Simulation summary

When Na2NiO3 (C2/m) is calculated with r²SCAN+U, the magnetic moment is 0.0 μB/atom. We ran r²SCAN on Sn2KH (P3m1, No. 156) and found that its magnetic moment is 0.0 μB/atom. When IrScY2Cl3 (P21/m, No. 11) is calculated with GGA-PBEsol, the magnetic moment is 0.0 μB/atom. When FeKCl4 (P21/c, No. 14) is calculated with r²SCAN+U+rVV10, the magnetic moment is 0.0 μB/atom. When Hf2GaN3 (P21/m, No. 11) is calculated with r²SCAN, the magnetic moment is 0.0 μB/atom. When Cu2Ge5Se12 (I-4, No. 82) is calculated with r²SCAN, the magnetic moment is 0.0 μB/atom. When Mg2NaKF6 (I4mm, No. 107) is calculated with r²SCAN, the magnetic moment is 0.0 μB/atom. We ran r²SCAN on Zr4Rb2O9 (R3m, No. 160) and found that its magnetic moment is 0.0 μB/atom.